DFT results

CuAu-I In0.5Al0.5As
functional: r2SCAN
refractive indices for light polarised (across c): 3.129
refractive indices for light polarised (along c): 3.130

Li2CdSiO4 (Pmn21)
functional: r2SCAN
refractive indices for light polarised (along a): 1.775
refractive indices for light polarised (along b): 1.705
refractive indices for light polarised (along c): 1.757

BGGSe (P1)
functional: r2SCAN and r2SCAN+rVV10
refractive indices for light polarised (at θ = 48° from z and φ = −119° from x): 2.525
refractive indices for light polarised (at θ = 82° from z and φ = 144° from x): 2.547
refractive indices for light polarised (at θ = 43° from z and φ = 46° from x): 2.637

MgHgSi2P4 (I-4)
functional: r2SCAN
refractive indices for light polarised (across c): 3.148
refractive indices for light polarised (along c): 3.072

BaAu2SiSeS3 (P1)
functional: r2SCAN and r2SCAN+rVV10
refractive indices for light polarised (at θ = 67° from z and φ = −91° from x): 2.380
refractive indices for light polarised (at θ = 24° from z and φ = 103° from x): 2.446
refractive indices for light polarised (at θ = 85° from z and φ = 1° from x): 2.612

ordered MgSe0.5S0.5 (I-42d)
functional: r2SCAN
refractive indices for light polarised (across c): 2.003
refractive indices for light polarised (along c): 2.005

Sr2ZnSb2 (Cmc21)
functional: r2SCAN and r2SCAN+rVV10
refractive indices for light polarised (along a): 3.258
refractive indices for light polarised (along b): 3.147
refractive indices for light polarised (along c): 3.200

Na3Ca3InP4 (P63mc)
functional: r2SCAN
refractive indices for light polarised (across c): 2.522
refractive indices for light polarised (along c): 2.656

MgCd2Te3 (Cc)
functional: r2SCAN and r2SCAN+rVV10
refractive indices for light polarised (at θ = 84° from z and φ = 180° from x): 2.536
refractive indices for light polarised (along b): 2.536
refractive indices for light polarised (at θ = 6° from z and φ = 0° from x): 2.540

Y3AlO6 (Cmc21)
functional: r2SCAN
refractive indices for light polarised (along a): 1.924
refractive indices for light polarised (along b): 1.907
refractive indices for light polarised (along c): 1.928

InNb3O9 (P21)
functional: r2SCAN
refractive indices for light polarised (along b): 2.294
refractive indices for light polarised (at θ = 64° from z and φ = 0° from x): 2.337
refractive indices for light polarised (at θ = 26° from z and φ = 180° from x): 2.346

BaSnTeO6 (P312)
functional: r2SCAN
refractive indices for light polarised (across c): 1.838
refractive indices for light polarised (along c): 1.710